First-principles data

FeMnPt₄Ni₄ in P4mm was studied in optB88-vdW (remark: not the ground state), where its net moment equals 10.28 μB/formula unit.
Within HSE03, HfMn2Hg3 in P4/mmm is found to have a magnetic moment of 0.00 μB/formula unit.
Within LDA+SOC, AlB2-type CrB₂ is found to have a total magnetic moment per formula unit of 0.00 μB.
Within DFT-HSE06, Co₂Ni₂Ru₃ in Cm (remark: another spin order may be lower) is found to have a total magnetization of 7.61 μB per formula unit.
Within DFT-HSE06, LiFeSe2 in I-42d is found to have a net moment of 0.00 μB/formula unit.
Within DFT-r2SCAN, KNaBeH4 in P63 is found to have a total spin moment of 0.00 μB/formula unit.
Within DFT-PBEsol, TaMn₂Ga in P4/mmm is found to have a total magnetization of 2.12 μB per formula unit.
LiIO3 in R-3 was studied in r2SCAN+rVV10, where its net moment per formula unit equals 0.00 μB.
ZnScAlO₄ in P2/m was studied in DFT-r2SCAN, where its magnetic moment equals 0.00 μB per formula unit.
Within DFT-PBE, GdPd3 in Pm-3m is found to have a total spin moment per formula unit of 0.00 μB.
Within DFT-PBEsol, CrPbO₄ in Cmmm (remark: another spin order may be lower) is found to have a net moment m per formula unit of 1.99 μ_B.
NeArAs4O6 in P6/mmm was studied in vdW-DF3-opt2, where its net moment m per formula unit equals 0.00 μ_B.
Within DFT-r2SCAN, NaCl-type LuBi is found to have a net moment per formula unit of 0.00 μB.
Within DFT-PBEsol, CsPaF6 in R-3 is found to have a total magnetic moment per formula unit of 0.00 μB.
Within DFT-PBE, RbAuI₂ in I4̄2d is found to have a magnetic moment of 0.00 μB per formula unit.
Within r2SCAN+rVV10, Ni₁₂GaTe₂₀Cl₃ in P3̄m1 is found to have a total magnetic moment per formula unit of 0.00 μB.
Within DFT-r2SCAN, LaMnPb in P4/nmm is found to have a total magnetic moment per formula unit of 0.00 μB.
Cs₂OsCl₅F in I4mm was studied in r2SCAN+rVV10, where its net moment equals 0.00 μB/formula unit.
Within DFT-PBE, KNaO in C2/c is found to have a total magnetic moment of 0.00 μB per formula unit.
Within DFT-PBE, Lu₃Ni in Pnma is found to have a magnetic moment per formula unit of 0.00 μB.
Within DFT-r2SCAN, Nb₂O₅ in P6₄ is found to have a total spin moment per formula unit of 0.00 μB.
Within v2-sregTM, Fe₇Pt in Pmmm (remark: another spin order may be lower) is found to have a magnetic moment of 18.71 μB per formula unit.
FeCo₂Pt in P4/mmm was studied in DFT-PBEsol, where its net moment per formula unit equals 6.39 μB.
Within DFT-r2SCAN, Y₂Sc₂O in P4/mmm is found to have a total spin moment per formula unit of 0.00 μB.